8H-ZnS, under biaxial strain of +1.6% in the (11-20) plane, other dimensions fixed by Stillinger-Weber (force field) => E(ε) − E(0) 4.925 meV atom⁻¹, average in-plane normal stress (+ tensile, − compressive) 2.369 GPa
Y7Ni2TeSe (Imm2, orthorhombic), -0.5% [001] uniaxial strain by MACE-MPA-0 (machine-learned potential) => E(ε) − E(0) 0.132 meV atom⁻¹, σ (uniaxial, tension positive) -0.320 GPa
4H-Ag, -2.4% [11-20] uniaxial strain by DFT-LDA (remark: doubtful) => E(ε) − E(0) 2.826 meV atom⁻¹
3C-AlN, -3% [110] uniaxial strain, lateral dimensions fixed by r2SCAN+rVV10 => E(ε) − E(0) 13.29 meV atom⁻¹, σ (uniaxial, tension positive) -13.99 GPa
Cs2RbTlCl4 (I4/mmm, tetragonal), -2% [001] uniaxial strain by DFT (PBEsol) => E(ε) − E(0) 2.065 meV atom⁻¹, σ (uniaxial, tension positive) -0.857 GPa
Ag2CdGeSeTe3 (Cm, monoclinic), +2% [100] uniaxial strain by DFT (PBEsol) => E(ε) − E(0) 1.399 meV atom⁻¹, σ (uniaxial, tension positive) 0.753 GPa
Rh6CoNiAl8 (I4/mmm), -1.5% biaxial strain in the (001) plane by PET-MAD-S 1.6 (machine-learned potential) => E(ε) − E(0) 5.382 meV atom⁻¹, average in-plane normal stress (+ tensile, − compressive) -4.438 GPa
LaRuPbSi (P21/m, monoclinic), +2% [010] uniaxial strain by PET-OMat-S (machine-learned potential) => E(ε) − E(0) 3.075 meV atom⁻¹, σ (uniaxial, tension positive) 2.133 GPa
Ta2ZnAl (Amm2), +1% biaxial strain in the (001) plane by PET-MAD-S 1.6 (machine-learned potential) => E(ε) − E(0) 3.150 meV atom⁻¹, average in-plane normal stress (+ tensile, − compressive) 3.047 GPa
beta-Ga2Se3 (Cc), +3% biaxial strain in the (010) plane by PBEsol+D3 => E(ε) − E(0) 11.78 meV atom⁻¹, average in-plane normal stress (+ tensile, − compressive) 2.482 GPa
kesterite Cu2ZnGeS4 (I-4), -2% uniaxial strain along [110] by PET-OMat-S (machine-learned potential) => E(ε) − E(0) 2.312 meV atom⁻¹, σ (uniaxial, tension positive) -1.943 GPa
27R-SiC, under biaxial strain of +1.6% in the (0001) plane, other dimensions fixed by GFN1-xTB (tight binding) => E(ε) − E(0) 9.110 meV atom⁻¹, average in-plane normal stress (+ tensile, − compressive) 7.804 GPa
3R-WS2 (R3m, rhombohedral), +2.25% shear deformation between [11-20] and [0001] by MACE-MPA-0+D3(BJ) (machine-learned potential) => E(ε) − E(0) 0.259 meV atom⁻¹, shear stress σ_s 0.239 GPa
VIr2Zn (P4/mmm, tetragonal), (001) plane strained biaxially by +2% by PET-OMat-S (machine-learned potential) => E(ε) − E(0) 7.543 meV atom⁻¹, average in-plane normal stress (+ tensile, − compressive) 4.115 GPa
huanzalaite (MgWO4), -0.5% [010] uniaxial strain by TM => E(ε) − E(0) 0.182 meV atom⁻¹, σ (uniaxial, tension positive) -0.858 GPa
Ru7Co (Fm-3m, cubic), under biaxial strain of +1.6% in the (001) plane, other dimensions fixed by PET-OMat-S (machine-learned potential) => E(ε) − E(0) 12.90 meV atom⁻¹, average in-plane normal stress (+ tensile, − compressive) 9.255 GPa
AgHg2GaTe4 (I-42m, tetragonal), (001) plane strained biaxially by +1.2% by PBEsol+D3 => E(ε) − E(0) 0.984 meV atom⁻¹, average in-plane normal stress (+ tensile, − compressive) 0.465 GPa
chalcopyrite AgAlSe2 (I-42d), +1.6% uniaxial strain along [110], other dimensions held by WC => E(ε) − E(0) 1.654 meV atom⁻¹, σ (uniaxial, tension positive) 1.507 GPa
BaO2 (Cmcm, orthorhombic), -3.6% [010] uniaxial strain, lateral dimensions fixed by GAM (remark: doubtful: it relaxed to a cell whose proportions differ from the given one's by over 8%) => E(ε) − E(0) 4.960 meV atom⁻¹, σ (uniaxial, tension positive) -1.755 GPa
KCd2InSe4 (I-42m, tetragonal), (001) plane strained biaxially by +3% by DFT (PBEsol) (remark: doubtful: it relaxed to a cell whose proportions differ from the given one's by over 8%) => E(ε) − E(0) 1.768 meV atom⁻¹, average in-plane normal stress (+ tensile, − compressive) 0.307 GPa
Cd2ZnS2Te (P3m1, trigonal), +1.5% [1-100] uniaxial strain by r2SCAN meta-GGA => E(ε) − E(0) 0.809 meV atom⁻¹, σ (uniaxial, tension positive) 0.722 GPa
Sc4PdNi2Cu (R-3m, rhombohedral), (10-10) plane strained biaxially by +0.5% by MACE-MPA-0 (machine-learned potential) => E(ε) − E(0) 0.410 meV atom⁻¹, average in-plane normal stress (+ tensile, − compressive) 0.771 GPa
CuNbO3 (C2/m, monoclinic), +1.5% [001] uniaxial strain, lateral dimensions fixed by r2SCAN meta-GGA => E(ε) − E(0) 1.567 meV atom⁻¹, σ (uniaxial, tension positive) 2.914 GPa
In2Ga3Al3As8 (P3m1, trigonal), (10-10) plane strained biaxially by -0.8% by PET-OMat-S (machine-learned potential) => E(ε) − E(0) 1.219 meV atom⁻¹, average in-plane normal stress (+ tensile, − compressive) -0.985 GPa
Ga4AlPAs4 (R3m, rhombohedral), (0001) plane strained biaxially by -2.25% by PET-OMat-S+D3(BJ) (machine-learned potential) => E(ε) − E(0) 11.60 meV atom⁻¹, average in-plane normal stress (+ tensile, − compressive) -3.843 GPa
PbGe2Si5 (Pmm2, orthorhombic), +2.4% [001] uniaxial strain, lateral dimensions fixed by r2SCAN meta-GGA => E(ε) − E(0) 5.184 meV atom⁻¹, σ (uniaxial, tension positive) 3.041 GPa
LiSmS2 (R-3m, rhombohedral), +3.38% shear deformation between [0001] and [11-20] by SevenNet-0 (machine-learned potential) => E(ε) − E(0) 0.884 meV atom⁻¹, shear stress σ_s 0.405 GPa
InSb (Pmna, orthorhombic), -1.5% [001] uniaxial strain by PET-MAD-S 1.6 (machine-learned potential) => E(ε) − E(0) 1.513 meV atom⁻¹, σ (uniaxial, tension positive) -1.137 GPa
GaAl2P3 (I-4m2, tetragonal), +2.4% [001] uniaxial strain, lateral dimensions fixed by r2SCAN meta-GGA => E(ε) − E(0) 4.873 meV atom⁻¹, σ (uniaxial, tension positive) 3.244 GPa
BaSrLaRuO6 (R3), +3% uniaxial strain along [11-20], other dimensions held by MACE-MPA-0 (machine-learned potential) (remark: not the ground state) => E(ε) − E(0) 7.886 meV atom⁻¹, σ (uniaxial, tension positive) 5.227 GPa
ordered InAs0.8Sb0.2 (I-4m2, tetragonal), +2.4% [001] uniaxial strain, lateral dimensions fixed by SOGGA => E(ε) − E(0) 3.848 meV atom⁻¹, σ (uniaxial, tension positive) 1.758 GPa
ordered W0.25Mo0.75Se2 (P-6m2, hexagonal), +1.5% [11-20] uniaxial strain by rVV10 => E(ε) − E(0) 2.184 meV atom⁻¹, σ (uniaxial, tension positive) 2.146 GPa